Formula, Symmetry, Case, Functional, Result
orthorhombic MnSnPb, Ima2, -, PBEsol, average volume per atom 20.4 Å3/atom
arsenopyrite-type RuSbTe, -, T/K = 300, r2SCAN, third-order force as a percentage of the second-order force for classical thermal displacements 12; 100 × τ_4ph⁻¹/τ_total⁻¹ for heat-carrying modes 3; wave-like tunneling share of κL in percent 1
Ga7AlP8, F-43m, "Mg on Al's site, in the growth that favours it most", r²SCAN with HSE06 band edges, energy of formation for net charge 0 with the electron chemical potential at the VBM 1.54 eV; energy of formation for net charge -1 with the electron chemical potential at the VBM 1.61 eV
monoclinic Hf4Nb2C3S3, C2/c, -, r2SCAN, distance between the nearest niobium and carbon atoms 2.24 Å; distance between the nearest hafnium and carbon atoms 2.26 Å; distance between the nearest hafnium and sulfur atoms 2.63 Å
orthorhombic Lu2Mo3O12, -, "Cl-for-O substitution (ClO), defect on 8d at 0.17, 0.36, 0.21, under the growth conditions where it forms most easily", r²SCAN with HSE06 band edges, energy of formation for net charge +1 with the electron chemical potential at the VBM -2.25 eV; energy of formation for net charge 0 with the electron chemical potential at the VBM 1.70 eV; energy of formation for net charge -1 with the electron chemical potential at the VBM 7.05 eV
tetragonal Ta2NbAl, P4/mmm, -, r2SCAN, distance between the nearest tantalum and aluminum atoms 2.84 Å; distance between the nearest tantalum and niobium atoms 2.84 Å
tetragonal Nb2VW, P4/mmm, -, HSE12s, single-crystal elastic constant C44 -32.27 GPa
monoclinic Pb3ZrTi2O9, Cm, "interstitial H (H_i), in the growth regime where the defect forms most readily", r²SCAN with HSE06 band edges, E_form (EF at midgap) 0.63 eV
orthorhombic W3NiB3 (130) surface, Cmcm, -, the study of adsorption in HSE06 (starting from r²SCAN's structures), O adsorption energy (HSE06) -1.632 eV
AuAlTe2, I-42m, -, r²SCAN+rVV10, theoretical minimum vertical gap between the valence and conduction bands 1.60 eV; bandgap calculated with spin–orbit coupling (SOC) 1.46 eV
tetragonal AlC2P, P-4m2, "temperature: 300, grain: 20", r2SCAN, "lattice thermal conductivity along the c axis at room temperature (BTE, r2SCAN) 241.96 W/mK"
triclinic Yb4(AsO2)2(AsO3)(AsO4), P1, -, r2SCAN, ΔEf -2.23 eV atom⁻¹